{"formula": "rock-salt InN", "sg": "Fm-3m", "xc": "PET-OMat-S (machine-learned potential)", "unit cell volume (8 atoms) [Å³]": 104.8}
{"formula": "Sn₂MoS₂", "sg": "P6̄m2, #187", "xc": "vdW-DF-cx", "cell volume V (5 atoms) [Å³]": 108.0}
{"formula": "Ti₂PdCuGa₂", "sg": "P6̄m2, #187", "xc": "DFT (r2SCAN)", "unit cell volume (Z = 1) [Å³]": 89.58}
{"formula": "MnNi₅", "sg": "P6̄2m, #189", "xc": "DFT (PBEsol)", "volume of the conventional unit cell (6 atoms) [Å³]": 63.91}
{"formula": "V₅CuOs₄", "sg": "P4/mmm, #123", "xc": "DFT (PBEsol)", "cell volume V (10 atoms) [Å³]": 131.4, "volume per atom [Å³]": 13.14}
{"formula": "AgCuZrS₃", "sg": "Cmcm, #63", "xc": "PET-OMAD-S (machine-learned potential)", "unit-cell volume (Z = 4) [Å³]": 422.3}
{"formula": "rock-salt BaS", "sg": "Fm-3m", "xc": "PW91", "volume of the conventional unit cell (Z = 4) [Å³]": 266.6}
{"formula": "Ga4GeSb2Te", "sg": "I-42m", "xc": "DFT (PBEsol)", "cell volume V [Å³]": 438.8, "number of formula units Z": 2}
{"formula": "CsRbK₂S₂", "sg": "P4mm, #99", "xc": "MACE-MPA-0+D3(BJ) (machine-learned potential)", "volume of the conventional unit cell [Å³]": 203.8, "number of formula units Z": 1}
{"formula": "ordered InP₀.₅Sb₀.₅", "sg": "P4̄m2, #115", "xc": "DFT (PBE)", "volume of the conventional unit cell (4 atoms) [Å³]": 125.2, "volume per atom [Å³]": 31.30}
{"formula": "dilanthanum trisulfide (La₂S₃)", "sg": "C2/m, #12", "xc": "r2SCAN+rVV10", "unit cell volume (20 atoms) [Å³]": 623.6}
{"formula": "Cs2BaW2O8", "sg": "C2/c", "xc": "DFT (r2SCAN)", "volume of the unit cell [Å³]": 1044, "number of formula units Z": 4}
{"formula": "Pb2HfNbO6", "sg": "P4/mmm", "xc": "SevenNet-0 (machine-learned potential)", "cell volume V [Å³]": 141.5, "number of atoms in the cell": 10}
{"formula": "Li₇Ti₁₂CuB₃₂Cl", "sg": "R3m, #160", "xc": "DFT (r2SCAN)", "unit cell volume (hexagonal axes, 159 atoms) [Å³]": 1569}
{"formula": "Sb₂CrO₂Se₃", "sg": "I4/mmm, #139", "xc": "DFT (r2SCAN)", "volume of the unit cell [Å³]": 286.9, "number of formula units Z": 2}
{"formula": "RuNiIr", "sg": "I4mm, #107", "xc": "DFT (r2SCAN)", "unit cell volume (Z = 2) [Å³]": 77.05}
{"formula": "YTi₂Si", "sg": "Cmcm, #63", "xc": "DFT (r2SCAN)", "unit cell volume [Å³]": 317.4, "number of formula units Z": 4, "volume per atom [Å³]": 19.84}
{"formula": "NaInTe₂", "sg": "I4̄2d, #122", "xc": "r2SCAN+rVV10", "volume of the unit cell [Å³]": 594.6, "number of formula units Z": 4, "volume per atom [Å³]": 37.16}
{"formula": "CaPb2", "sg": "R-3m", "xc": "DFT (PBEsol)", "unit-cell volume (hexagonal axes, Z = 3) [Å³]": 295.8}
{"formula": "UCr2Si2", "sg": "I4/mmm", "xc": "DFT (PBE)", "conventional cell volume (10 atoms) [Å³]": 160.1, "volume per atom [Å³]": 16.01}
{"formula": "ZnIr₂Sn₂", "sg": "P3̄m1, #164", "xc": "MACE-MPA-0 (machine-learned potential)", "unit-cell volume [Å³]": 92.35, "number of atoms in the cell": 5}
{"formula": "NaCl-type argentous fluoride", "xc": "r2SCAN+rVV10", "unit-cell volume (Z = 4) [Å³]": 116.6}
{"formula": "ordered Ba₀.₅Sr₀.₅Nb₂O₆", "sg": "P2/m, #10", "xc": "PET-OMat-S (machine-learned potential)", "cell volume [Å³]": 257.0, "number of atoms in the cell": 18}
{"formula": "TaV₂Ni₆Mg₃", "sg": "Cmmm, #65", "xc": "HISS+SOC", "volume of the unit cell (24 atoms) [Å³]": 309.2, "volume per atom [Å³]": 12.88}
{"formula": "L12 TiIr₃", "sg": "Pm3̄m, #221", "xc": "DFT (r2SCAN)", "conventional cell volume (Z = 1) [Å³]": 57.08}
{"formula": "D024 ZrPd₃", "sg": "P6₃/mmc, #194", "xc": "PET-OMATPES (a learned potential that was trained on r2SCAN), at its own relaxed structure and not DFT's", "unit cell volume (16 atoms) [Å³]": 256.6}
{"formula": "spiroffite-type Co₂Te₃O₈", "xc": "r2SCAN+U", "unit cell volume (Z = 4) [Å³]": 764.9}
{"formula": "InAlN₂", "sg": "P3m1, #156", "xc": "PBE+D3(BJ)", "unit-cell volume [Å³]": 52.00, "number of formula units Z": 1, "volume per atom [Å³]": 13.00}
{"formula": "In₄GeSb₂Te", "sg": "I4̄2m, #121", "xc": "DFT (r2SCAN)", "unit-cell volume [Å³]": 544.5, "number of atoms in the cell": 16}
{"formula": "TaAlCo₃Ni", "sg": "R3m, #160", "xc": "DFT (PBEsol)", "cell volume V (hexagonal axes, 18 atoms) [Å³]": 214.6}
{"formula": "Hf₂ZrVZn₂Ga₂", "sg": "C222, #21", "xc": "r2SCAN+SOC", "volume of the unit cell (Z = 2) [Å³]": 270.5}
{"formula": "ZrAuAl", "sg": "Imma", "xc": "PET-MAD-S 1.6 (machine-learned potential)", "conventional cell volume [Å³]": 215.0, "number of formula units Z": 4, "volume per atom [Å³]": 17.92}